Simulation summary

With r2SCAN, we obtain for GaTiSbO6 (P4_2nm, No. 102) (evaluated at temperature T = 600 K) a lattice thermal conductivity of 6.4 W/(m K), an isotopically pure lattice thermal conductivity of 6.4 W/(m K), a lattice thermal conductivity in 100 nm grains of 4.9 W/(m K), a lattice thermal diffusivity of 1.8 mm²/s, an isochoric heat capacity of 3.55 MJ/(m³ K) and a heat capacity weighted anharmonic linewidth percent of frequency of 4.0. Calculations on NiNb2O6 (P321, No. 150) (evaluated at temperature T = 300 K) with r2SCAN+U yield a lattice thermal conductivity of 4.2 W/(m K), an isotopically pure lattice thermal conductivity of 4.2 W/(m K), a lattice thermal conductivity in 100 nm grains of 3.1 W/(m K), a lattice thermal diffusivity of 1.5 mm²/s, an isochoric heat capacity of 2.84 MJ/(m³ K) and a heat capacity weighted anharmonic linewidth percent of frequency of 2.9. Calculations on PtSiSb (P2_1/c, No. 14) (evaluated at temperature T = 600 K) with r2SCAN yield a lattice thermal conductivity (a) of 9.1 W/(m K), a lattice thermal conductivity (b) of 12 W/(m K) and a lattice thermal conductivity (c) of 10 W/(m K). Calculations on CoPtF6 (P-31c, No. 163) (evaluated at temperature T = 300 K) with r2SCAN+U yield a lattice thermal conductivity of 6.3 W/(m K), an isotopically pure lattice thermal conductivity of 6.3 W/(m K), a lattice thermal conductivity in 100 nm grains of 4.5 W/(m K), a lattice thermal diffusivity of 2.2 mm²/s, an isochoric heat capacity of 2.82 MJ/(m³ K) and a heat capacity weighted anharmonic linewidth percent of frequency of 2.3. With r2SCAN+rVV10, we obtain for TlGaTe2 (I4/mcm, No. 140) (evaluated at temperature T = 300 K) a lattice thermal conductivity of 0.69 W/(m K), an isotopically pure lattice thermal conductivity of 0.71 W/(m K), a lattice thermal conductivity in 100 nm grains of 0.59 W/(m K), a lattice thermal diffusivity of 0.53 mm²/s, an isochoric heat capacity of 1.32 MJ/(m³ K) and a heat capacity weighted anharmonic linewidth percent of frequency of 6.9. When TlGaTe2 (I4/mcm) is measured, the thermal conductivity is 0.5 W/(m K) (TlSe type). Calculations on AlCrMoO6 (P4_2nm, No. 102) (evaluated at temperature T = 600 K) with r2SCAN+U yield a lattice thermal conductivity of 7.6 W/(m K), an isotopically pure lattice thermal conductivity of 7.7 W/(m K), a lattice thermal conductivity in 100 nm grains of 5.8 W/(m K), a lattice thermal diffusivity of 2.0 mm²/s, an isochoric heat capacity of 3.76 MJ/(m³ K) and a heat capacity weighted anharmonic linewidth percent of frequency of 3.1. Calculations on SnGeSi2 (I-42d, No. 122) (evaluated at temperature T = 600 K) with r2SCAN yield a lattice thermal conductivity (a) of 26 W/(m K), a lattice thermal conductivity (b) of 26 W/(m K) and a lattice thermal conductivity (c) of 23 W/(m K). With r2SCAN+rVV10, we obtain for Ga3AlSb4 (P-43m, No. 215) (evaluated at temperature T = 300 K) a lattice thermal conductivity of 41 W/(m K), an isotopically pure lattice thermal conductivity of 42 W/(m K), a lattice thermal conductivity in 100 nm grains of 9.1 W/(m K), a lattice thermal diffusivity of 30 mm²/s, an isochoric heat capacity of 1.36 MJ/(m³ K) and a heat capacity weighted anharmonic linewidth percent of frequency of 0.46. With r2SCAN+U, we obtain for ZnNi4O5 (C2/m) (at 300 K) a lattice thermal conductivity (a) of 19 W/(m K), a lattice thermal conductivity (b) of 23 W/(m K) and a lattice thermal conductivity (c) of 19 W/(m K). Calculations on SrAgSeF (P4/nmm, No. 129) (evaluated at temperature T = 300 K) with r2SCAN yield a lattice thermal conductivity of 1.2 W/(m K), an isotopically pure lattice thermal conductivity of 1.2 W/(m K), a lattice thermal conductivity in 100 nm grains of 1.1 W/(m K), a lattice thermal diffusivity of 0.60 mm²/s, an isochoric heat capacity of 1.96 MJ/(m³ K) and a heat capacity weighted anharmonic linewidth percent of frequency of 6.8. With r2SCAN, we obtain for SrHgO2 (R-3m, No. 166) (evaluated at temperature T = 600 K) a lattice thermal conductivity (a) of 4.3 W/(m K), a lattice thermal conductivity (b) of 4.3 W/(m K) and a lattice thermal conductivity (c) of 7.2 W/(m K). With r2SCAN+rVV10, we obtain for CsSmSiS4 (P212121) (at 300 K) a lattice thermal conductivity of 1.0 W/(m K), an isotopically pure lattice thermal conductivity of 1.0 W/(m K), a lattice thermal conductivity in 100 nm grains of 0.82 W/(m K), a lattice thermal diffusivity of 0.74 mm²/s, an isochoric heat capacity of 1.36 MJ/(m³ K) and a heat capacity weighted anharmonic linewidth percent of frequency of 2.0.